Computed values

We ran r2SCAN on LaRh2Cu4 (space group I4/mmm) and found that its site moments (Rh) is 0.60 μB.

We ran r2SCAN+rVV10 on a Co2FeAl (111)/ZrSe2 (0001) junction and found that its shortest distance across is 2.43 Å and its interface dipole is -1.23 eV.

We ran r2SCAN on Ti2CoGa2 (space group I41/amd) and found that its elastic constant (C11) is 246 GPa, its elastic constant (C12) is 82.7 GPa, its elastic constant (C13) is 87.7 GPa, its elastic constant (C33) is 255 GPa, its elastic constant (C44) is 81.6 GPa and its elastic constant (C66) is 68.1 GPa.

When an In (110)/ZnGeP2 (100) junction is calculated with r2SCAN+rVV10 (remark: this method failed a lab check: work of separation), the work of separation is 1.32 J/m².

We ran r2SCAN+rVV10 on Sr2SnBi4 (space group P-4m2) and found that its mean Bader basin volume (Sr) is 20.7 Å³, its mean Bader basin volume (Sn) is 33.0 Å³ and its mean Bader basin volume (Bi) is 41.5 Å³.

We ran r2SCAN+SOC on conduction-band electrons in La2N2Se (space group C2/c) (remark: The undoped crystal's own electrons and holes change the coefficient by 10 μV/K or more up to 10¹⁹ per cm³ at 900 K, and the second set's often at heavier doping and lower temperature too. Those values hang on the gap, and on giving electrons and holes the same relaxation time. r2SCAN usually makes a gap too narrow. HSE06 gives these bands a gap of 1.28 eV) and found that its highest power factor over relaxation time (with a coefficient of at least 100 microvolt per K, 300 K) is 21 ×10¹⁰ W/(m K² s).

We ran r2SCAN on Br solute in Ta at 650 K and found that its free energy of segregation to grain boundaries is -1.498 eV, its segregation energy at the deepest site is -2.533 eV and its volume added per dissolved atom is 2.323 Å³.

We ran r2SCAN+U on LiMoO2 (space group C2/m) and found that its nearest neighbours (Mo–O) is 2.14 Å and its nearest neighbours (Li–O) is 2.15 Å.

When an ultrathin sheet of ZrSn2S6 (space group P-31m) (1-layer-thick film) is calculated with HSE06+D3, the surface ionization energy is 7.55 eV.

We ran LDA on MoCrPt6 (space group P4/mmm) (+3% biaxial strain parallel to (100)) and found that its density of states within about 0.2 eV of the Fermi level is 0.948 states/eV per atom, its spin polarisation near the Fermi level is 41.64 % and its largest spin moment on one atom is 3.037 μB.

When LiSn2As2 (space group R-3m) is calculated with vdW-DF3-opt2, the formation energy is -0.28 eV/atom.

We ran r2SCAN+D3(BJ) on an ultrathin sheet of BaV2F12 (space group P1) (2 layers thick) and found that its cleavage energy is 0.15 J/m2.

When C16H14Br2S2 (space group P1) is calculated with r2SCAN+rVV10 shifted to the HSE06 gap, the refractive index at 589 nm (at 15° from a) is 1.71, the refractive index at 589 nm (at 49° from b) is 2.01 and the refractive index at 589 nm (at 40° from c) is 2.03.

We ran r2SCAN+rVV10 with HSE06 band edges on the tetragonal PbTiO3 (100)/FeP2 (101) interface and found that its valence offset (film less substrate) is -1.13 eV and its conduction offset (film less substrate) is 0.11 eV.

We ran r2SCAN+SOC on electrons in Rb2C2O4 (space group Pbam) and found that its Seebeck coefficient at 600 K (doping 1e+18 per cm³) is -652 μV/K, its Seebeck coefficient at 600 K (doping 1e+19 per cm³) is -454 μV/K, its Seebeck coefficient at 600 K (doping 1e+20 per cm³) is -261 μV/K and its Seebeck coefficient at 600 K (doping 1e+21 per cm³) is -102 μV/K.

We ran r2SCAN with HSE06 band edges on the point defect Nd(K) in KNb3O8 (space group Cmcm) (remark: further charges may be stable) and found that its unpaired electrons outside 4f shells (charge +2) is 0.00 and its unpaired electrons outside 4f shells (charge +1) is 1.

When SrCu2S2 (space group I41/amd) is calculated with r2SCAN, the shear modulus is 17 GPa and the Young's modulus is 46 GPa.

When the Ge (110)/InP (110) interface is calculated with r2SCAN+rVV10 with HSE06 band edges, the valence offset (film less substrate) is 0.88 eV. In experiments on the interface of Ge with InP, the valence band offset is 0.64 eV (Ge's edge is the higher, Ge overlayer on f substrate, photoemission).

When Cu6FeSnS8 (space group F-43m) is calculated with r2SCAN, the electrons per atom (filled shells, Cu 3d) is 9.6, the band centre from the Fermi level (filled shells, Cu 3d) is -2.27 eV, the electrons per atom (filled shells, Fe 3d) is 6.2, the band centre from the Fermi level (filled shells, Fe 3d) is -3.87 eV, the electrons per atom (filled shells, Sn 5s) is 1.2 and the band centre from the Fermi level (filled shells, Sn 5s) is -8.88 eV.

When ReSiB3As4 (space group P3m1) is calculated with HSE06, the computed least direct gap is 0.88 eV.

When Be15SnSi16As32 (space group I-4) is calculated with r2SCANh, the net magnetic moment is 0.00 μB/atom.

When SrMg (111) on an Al4C3 (0001) substrate is calculated with r2SCAN+rVV10 with HSE06 band edges (remark: this method failed a lab check: a barrier's change between two metals on one substrate), the electron barrier is 0.74 eV and the hole barrier is 1.40 eV.

When La4AgN (space group Pmmn) is calculated with r2SCAN, the electrons per atom (filled shells, La 5d) is 2.0, the band centre from the Fermi level (filled shells, La 5d) is -1.30 eV, the electrons per atom (filled shells, La 4f) is 0.1, the band centre from the Fermi level (filled shells, La 4f) is -1.90 eV, the electrons per atom (filled shells, Ag 4d) is 9.7 and the band centre from the Fermi level (filled shells, Ag 4d) is -5.03 eV.

When ZnIn2Cl4 (space group P21) is calculated with r2SCAN+rVV10, the electrons per atom (filled shells, Zn 3d) is 10, the band centre from the valence band top (filled shells, Zn 3d) is -6.13 eV, the electrons per atom (filled shells, In 5s) is 1.9, the band centre from the valence band top (filled shells, In 5s) is -1.96 eV, the electrons per atom (filled shells, In 5p) is 0.8 and the electrons per atom (filled shells, Cl 3p) is 5.5.

We ran r2SCAN+rVV10 on KZnCrTe3 (space group P21/m) and found that its electrons per atom (filled shells, K 3p) is 6.0, its band centre from the valence band top (filled shells, K 3p) is -14.56 eV, its electrons per atom (filled shells, Zn 3d) is 10, its band centre from the valence band top (filled shells, Zn 3d) is -7.59 eV, its electrons per atom (filled shells, Cr 3d) is 4.8 and its band centre from the valence band top (filled shells, Cr 3d) is -2.16 eV.

We ran HSE12 on the (1 0 0) surface of BaCo2B2 (space group I4/mmm) (12.6 Å thick film) and found that its work function is 3.21 eV.

We ran DD-r2SCANH on CaMg3C8 (space group Immm) and found that its computed band gap is 4.45 eV.

When RbIrH2Cl8 (space group P-1) is calculated with r2SCAN+rVV10, the electron mass (at 7° from b) is 17 m_e and the electron mass (at 21° from [10−1]) is 26 m_e.

We ran r2SCAN on LaZnAsN (space group R3m) and found that its resistivity times mean free path along worst axis is 21.5 ×10⁻¹⁶ Ω m².

We ran r2SCAN+rVV10 on Ba3GeN (space group C2/m) and found that its electron mass (at 15° from the normal to the ab plane) is 0.41 m_e, its electron mass (along b) is 0.46 m_e and its electron mass (at 15° from a) is 2.8 m_e.

When Mg3Ir2In3 (space group P-62m) is calculated with r2SCAN, the resistivity times mean free path along worst axis is 17.0 ×10⁻¹⁶ Ω m².

When Sc8Sb3PTe4 (space group R-3m) is calculated with r2SCAN, the electrons per atom (filled shells, Sc 3d) is 1.9, the band centre from the Fermi level (filled shells, Sc 3d) is -2.73 eV, the electrons per atom (filled shells, Sb 5s) is 1.6, the band centre from the Fermi level (filled shells, Sb 5s) is -10.00 eV, the electrons per atom (filled shells, Sb 5p) is 4.0 and the band centre from the Fermi level (filled shells, Sb 5p) is -3.08 eV.